Compound & Symmetry & Method & Result & measured \\
\hline
hexagonal Ga$_{2}$P$_{2}$Sr & #194 & DFT-PBEsol & lowest zone-centre optic mode frequency (negative when imaginary) 49.66 cm^-1; mean linear expansion coefficient α at 300 K 9.850 ×10⁻⁶ K⁻¹; linear thermal expansivity normal to the c-axis at 300 K 8.748 ×10⁻⁶ K⁻¹; linear thermal expansion coefficient parallel to the c axis at 300 K 12.05 ×10⁻⁶ K⁻¹; macroscopic Grüneisen parameter at 300 K 1.125; C$_{p}$ at 300 K 115.70 J/(mol K) & - \\
tetragonal Se$_{4}$Ta & #124 & DFT-PBEsol & lowest zone-centre optic mode frequency (negative when imaginary) 95.53 cm^-1; mean linear expansion coefficient α at 300 K 11.83 ×10⁻⁶ K⁻¹; macroscopic Grüneisen parameter at 300 K 1.115; C$_{p}$ at 300 K 121.25 J/(mol K); entropy (298.15 K) 181.45 J/(mol K) & - \\
Zr2Si & I4/mcm & PET-OMAD-S (machine-learned potential) & lowest zone-centre optic mode frequency (negative when imaginary) 134.6 cm^-1; mean linear expansion coefficient α at 300 K 9.067 ×10⁻⁶ K⁻¹; linear thermal expansivity normal to the c-axis at 300 K 5.900 ×10⁻⁶ K⁻¹; linear thermal expansion coefficient parallel to the c axis at 300 K 15.40 ×10⁻⁶ K⁻¹; macroscopic Grüneisen parameter at 300 K 1.525; C$_{p}$ at 300 K 69.60 J/(mol K) & - \\
rhombohedral AlIn$_{5}$N$_{6}$ & #146 & DFT-PBEsol & lowest zone-centre optic mode frequency (negative when imaginary) 89.48 cm^-1; mean linear expansion coefficient α at 300 K 3.719 ×10⁻⁶ K⁻¹; macroscopic Grüneisen parameter at 300 K 0.739; C$_{p}$ at 300 K 228.4 J/(mol K); entropy (298.15 K) 248.8 J/(mol K) & - \\
hexagonal As$_{4}$Ca$_{3}$P$_{2}$Sr$_{3}$ & #189 & PET-OMAD-S (machine-learned potential) & lowest zone-centre optic mode frequency (negative when imaginary) 72.37 cm^-1; mean linear expansion coefficient α at 300 K 11.02 ×10⁻⁶ K⁻¹; macroscopic Grüneisen parameter at 300 K 1.052; C$_{p}$ at 300 K 288.0 J/(mol K); entropy (298.15 K) 431.0 J/(mol K) & - \\
CrVO4-type indium(III) phosphate (InPO4) & #63 & DFT-r2SCAN & lowest zone-centre optic mode frequency (negative when imaginary) 92.97 cm^-1; mean linear expansion coefficient α at 300 K 5.397 ×10⁻⁶ K⁻¹; macroscopic Grüneisen parameter at 300 K 0.681; C$_{p}$ at 300 K 99.24 J/(mol K); entropy (298.15 K) 98.70 J/(mol K) & - \\
SrRhAl4Si2 & P4/mmm & DFT-PBEsol & lowest zone-centre optic mode frequency (negative when imaginary) 98.72 cm^-1; mean linear expansion coefficient α at 300 K 10.68 ×10⁻⁶ K⁻¹; macroscopic Grüneisen parameter at 300 K 1.476; C$_{p}$ at 300 K 181.92 J/(mol K); entropy (298.15 K) 207.68 J/(mol K) & - \\
monoclinic ordered Si$_{0.5}$Sn$_{0.5}$O$_{2}$ & #14 & DFT-r2SCAN & lowest zone-centre optic mode frequency (negative when imaginary) 146.1 cm^-1; mean linear expansion coefficient α at 300 K 5.028 ×10⁻⁶ K⁻¹; macroscopic Grüneisen parameter at 300 K 1.261; C$_{p}$ at 300 K 49.62 J/(mol K); entropy (298.15 K) 39.21 J/(mol K) & - \\
tetragonal MgPt$_{2}$Ta & #123 & DFT-PBEsol & lowest zone-centre optic mode frequency (negative when imaginary) 90.94 cm^-1; mean linear expansion coefficient α at 300 K 9.567 ×10⁻⁶ K⁻¹; macroscopic Grüneisen parameter at 300 K 2.053; C$_{p}$ at 300 K 96.76 J/(mol K); entropy (298.15 K) 138.64 J/(mol K) & - \\
orthorhombic BaMgSi & #62 & DFT-PBEsol & lowest zone-centre optic mode frequency (negative when imaginary) 61.39 cm^-1; mean linear expansion coefficient α at 300 K 18.35 ×10⁻⁶ K⁻¹; macroscopic Grüneisen parameter at 300 K 1.358; C$_{p}$ at 300 K 72.12 J/(mol K); entropy (298.15 K) 104.91 J/(mol K) & - \\
cubic BiInTi$_{6}$ & #200 & DFT-PBEsol & lowest zone-centre optic mode frequency (negative when imaginary) 78.12 cm^-1; mean linear expansion coefficient α at 300 K 10.36 ×10⁻⁶ K⁻¹; macroscopic Grüneisen parameter at 300 K 1.588; C$_{p}$ at 300 K 199.68 J/(mol K); entropy (298.15 K) 270.64 J/(mol K) & - \\
trigonal ordered CdSe$_{0.5}$Te$_{0.5}$ & #156 & DFT-PBEsol & lowest zone-centre optic mode frequency (negative when imaginary) 31.29 cm^-1; mean linear expansion coefficient α at 300 K 4.206 ×10⁻⁶ K⁻¹; linear thermal expansivity normal to the c-axis at 300 K 5.106 ×10⁻⁶ K⁻¹; linear thermal expansion coefficient parallel to the c axis at 300 K 2.406 ×10⁻⁶ K⁻¹; macroscopic Grüneisen parameter at 300 K 0.448; C$_{p}$ at 300 K 48.54 J/(mol K) & - \\
NbSi2C3 & I-4m2 & PET-OMAD-S (machine-learned potential) & lowest zone-centre optic mode frequency (negative when imaginary) 173.4 cm^-1; mean linear expansion coefficient α at 300 K 1.163 ×10⁻⁶ K⁻¹; macroscopic Grüneisen parameter at 300 K 0.305; C$_{p}$ at 300 K 96.66 J/(mol K); entropy (298.15 K) 84.18 J/(mol K) & - \\
La2O3 & R-3c & DFT-PBEsol & lowest zone-centre optic mode frequency (negative when imaginary) 113.7 cm^-1; mean linear expansion coefficient α at 300 K 7.551 ×10⁻⁶ K⁻¹; macroscopic Grüneisen parameter at 300 K 1.025; C$_{p}$ at 300 K 109.70 J/(mol K); entropy (298.15 K) 132.10 J/(mol K) & La2O3 (P-3m1): heat capacity = 108.77 J/(mol K), standard entropy = 30.4 cal/(mol K) (298 K); La2O3 (hexagonal, P-3m1): linear thermal expansion coefficient = 11.9 10⁻⁶/K \\
rhombohedral GaInN$_{4}$Sc$_{2}$ & #166 & PET-OMAD-S (machine-learned potential) & lowest zone-centre optic mode frequency (negative when imaginary) 92.15 cm^-1; mean linear expansion coefficient α at 300 K 9.500 ×10⁻⁶ K⁻¹; linear thermal expansivity normal to the c-axis at 300 K 9.912 ×10⁻⁶ K⁻¹; linear thermal expansion coefficient parallel to the c axis at 300 K 8.676 ×10⁻⁶ K⁻¹; macroscopic Grüneisen parameter at 300 K 1.881; C$_{p}$ at 300 K 161.44 J/(mol K) & - \\
chalcopyrite MgSiAs2 & I-42d & DFT-PBEsol & lowest zone-centre optic mode frequency (negative when imaginary) 71.01 cm^-1; mean linear expansion coefficient α at 300 K 2.894 ×10⁻⁶ K⁻¹; macroscopic Grüneisen parameter at 300 K 0.338; C$_{p}$ at 300 K 89.12 J/(mol K); entropy (298.15 K) 118.96 J/(mol K) & - \\
monoclinic InPS & #11 & DFT-PBEsol & lowest zone-centre optic mode frequency (negative when imaginary) 46.70 cm^-1; mean linear expansion coefficient α at 300 K 13.81 ×10⁻⁶ K⁻¹; macroscopic Grüneisen parameter at 300 K 1.416; C$_{p}$ at 300 K 70.35 J/(mol K); entropy (298.15 K) 96.03 J/(mol K) & - \\
tetragonal RhTa & #123 & DFT-r2SCAN & lowest zone-centre optic mode frequency (negative when imaginary) 137.2 cm^-1; mean linear expansion coefficient α at 300 K 8.116 ×10⁻⁶ K⁻¹; linear thermal expansivity normal to the c-axis at 300 K 10.72 ×10⁻⁶ K⁻¹; linear thermal expansion coefficient parallel to the c axis at 300 K 2.909 ×10⁻⁶ K⁻¹; macroscopic Grüneisen parameter at 300 K 2.406; C$_{p}$ at 300 K 49.80 J/(mol K) & - \\
tetragonal barium aluminum tantalate (Ba$_{2}$AlTaO$_{6}$) & #123 & DFT-r2SCAN & lowest zone-centre optic mode frequency (negative when imaginary) 106.2 cm^-1; mean linear expansion coefficient α at 300 K 9.643 ×10⁻⁶ K⁻¹; macroscopic Grüneisen parameter at 300 K 1.932; C$_{p}$ at 300 K 203.4 J/(mol K); entropy (298.15 K) 211.9 J/(mol K) & - \\
tetragonal Ag$_{2}$HgS$_{4}$Si & #121 & PET-OMAD-S (machine-learned potential) & lowest zone-centre optic mode frequency (negative when imaginary) 34.04 cm^-1; mean linear expansion coefficient α at 300 K 3.217 ×10⁻⁶ K⁻¹; macroscopic Grüneisen parameter at 300 K 0.366; C$_{p}$ at 300 K 179.76 J/(mol K); entropy (298.15 K) 288.80 J/(mol K) & - \\
orthorhombic ordered Ge$_{0.25}$Si$_{0.75}$O$_{2}$ & #47 & DFT-PBEsol & lowest zone-centre optic mode frequency (negative when imaginary) 192.4 cm^-1; mean linear expansion coefficient α at 300 K 4.479 ×10⁻⁶ K⁻¹; macroscopic Grüneisen parameter at 300 K 1.209; C$_{p}$ at 300 K 45.18 J/(mol K); entropy (298.15 K) 29.763 J/(mol K) & - \\
orthorhombic Al$_{3}$AsP$_{2}$ & #44 & PET-OMAD-S (machine-learned potential) & lowest zone-centre optic mode frequency (negative when imaginary) 102.0 cm^-1; mean linear expansion coefficient α at 300 K 3.054 ×10⁻⁶ K⁻¹; macroscopic Grüneisen parameter at 300 K 0.429; C$_{p}$ at 300 K 127.44 J/(mol K); entropy (298.15 K) 143.04 J/(mol K) & - \\
orthorhombic Ir$_{2}$Ru & #71 & PET-OMAD-S (machine-learned potential) & lowest zone-centre optic mode frequency (negative when imaginary) 132.9 cm^-1; mean linear expansion coefficient α at 300 K 6.287 ×10⁻⁶ K⁻¹; macroscopic Grüneisen parameter at 300 K 2.412; C$_{p}$ at 300 K 72.00 J/(mol K); entropy (298.15 K) 97.32 J/(mol K) & - \\
hexagonal titanium aluminide (TiAl) & #187 & DFT-r2SCAN & lowest zone-centre optic mode frequency (negative when imaginary) 187.8 cm^-1; mean linear expansion coefficient α at 300 K 9.533 ×10⁻⁶ K⁻¹; linear thermal expansivity normal to the c-axis at 300 K 13.42 ×10⁻⁶ K⁻¹; linear thermal expansion coefficient parallel to the c axis at 300 K 1.756 ×10⁻⁶ K⁻¹; macroscopic Grüneisen parameter at 300 K 1.372; C$_{p}$ at 300 K 47.26 J/(mol K) & TiAl (L1_0, P4/mmm): linear thermal expansion coefficient = 11 10⁻⁶/K; TiAl (P4/mmm): linear thermal expansion coefficient = 11 10⁻⁶/K (296 to 1273 K), linear thermal expansion coefficient = 11.43 10⁻⁶/K (293 to 1343 K), heat capacity = 49.24 J/(mol K) (298 K) \\